SrMgGe (Pnma), (100) surface, 15.5 Å film
functional: DFT (r2SCAN)
E_surf: 1.16 J/m2

La6P2Te3S (C2/m), (100) surface, ending in La over PTe, La, La and TeS
functional: r²SCAN+rVV10
E_surf: 0.75 J/m2

LiFeSi2(110) surface (Fm-3m), NM calculation
functional: DFT (r2SCAN)
E_surf: 0.96 J/m2

ZrGe2(131) surface (Cmcm)
functional: DFT (r2SCAN)
E_surf: 1.28 J/m2

Sr2Au (Pnnm), (001) surface, 9.0 Å film
functional: SevenNet-l3i5 (machine-learned potential)
E_surf: 0.26 J/m2

TlAg3Cu4Al8Te16(114) surface (I-4)
functional: DFT (r2SCAN)
E_surf: 0.30 J/m2

ZrNbGa(100) surface (I4/mmm), 9.6 Å slab
functional: hybrid DFT (HSE06)
remark: doubtful: it includes the strain energy of another functional's geometry
E_surf: 2.30 J/m2

Mo2RhNi(110) surface (Pmmm), 11.0 Å slab
functional: DFT (r2SCAN)
E_surf: 2.59 J/m2

Hf6InSb(100) surface (Pm-3)
functional: DFT (r2SCAN)
E_surf: 1.70 J/m2

Ba8Sr7WO4(O2)14(001) surface (P1)
functional: DFT (r2SCAN)
remark: perhaps lowered by a distortion
E_surf: 0.52 J/m2

AlN(110) surface (F-43m), AlN termination above AlN
functional: DFT (r2SCAN)
E_surf: 2.52 J/m2

Sr2AuN (R-3m), (11-20) surface, 5.7 Å film
functional: DFT (r2SCAN)
E_surf: 0.84 J/m2

BaSF(11-2) surface (C2/m), F termination above BaS
functional: DFT (r2SCAN)
E_surf: 0.52 J/m2

Y(NO3)3 (P21/c), (100) surface, ending in O over O and N
functional: r²SCAN+rVV10
E_surf: 0.12 J/m2

Zn2Sn2Sb3As (C2), (100) surface, ending in half a plane of Sb over ZnSn
functional: r²SCAN+rVV10
E_surf: 0.69 J/m2

BaMg2F6 (P4/mmm), (100) surface, ending in half a plane of BaF2 over Mg2F4
functional: DFT (r2SCAN)
E_surf: 0.54 J/m2

YbCl2(011) surface (Pbca)
functional: DFT (r2SCAN)
E_surf: 0.42 J/m2

Mn2Pd2B(001) surface (P4/mmm)
functional: DFT (r2SCAN)
E_surf: 1.13 J/m2

CaCuPtGe2(100) surface (I-4m2), 8.4 Å slab
functional: hybrid DFT (HSE06)
remark: doubtful: it includes the strain energy of another functional's geometry
E_surf: 0.98 J/m2

tetragonal CaTiO3 (I4/mcm), (112) surface
functional: DFT (r2SCAN)
E_surf: 1.19 J/m2

dolomite CaMg(CO3)2(01-12) surface (R-3), C termination above O
functional: DFT (r2SCAN)
E_surf: 0.75 J/m2

BaCdBi2(105) surface (I4/mmm)
functional: r²SCAN+rVV10
E_surf: 0.56 J/m2

YIrSi2(103) surface (Immm), YSi2 termination above 2 Si
functional: DFT (r2SCAN)
E_surf: 1.43 J/m2

TaTi4C5(001) surface (I4/m), 6.5 Å slab
functional: PET-OMat-S (machine-learned potential)
E_surf: 1.59 J/m2

TlMnCl3(110) surface (Pnma)
functional: DFT (r2SCAN)
E_surf: 0.29 J/m2

Cr5Si3(012) surface (F222)
functional: DFT (r2SCAN)
E_surf: 1.80 J/m2

Sr3UO6(010) surface (P2_1/c)
functional: DFT (r2SCAN)
E_surf: 1.05 J/m2

CaBe(CO3)2(102) surface (Pc)
functional: DFT (r2SCAN)
remark: may be polar
E_surf: 0.79 J/m2

SrZrF6(201) surface (Cmme), 2 F termination above 2 F and 2 F
functional: DFT (r2SCAN)
E_surf: 0.46 J/m2

LaMgRh (Pnma), (001) surface, ending in La over Rh
functional: DFT (r2SCAN)
E_surf: 1.02 J/m2

LuAg4(101) surface (I4/m), 10.5 Å slab
functional: DFT (r2SCAN)
E_surf: 1.37 J/m2

Mg2Au (I4/mcm), (211) surface
functional: DFT (r2SCAN)
E_surf: 0.88 J/m2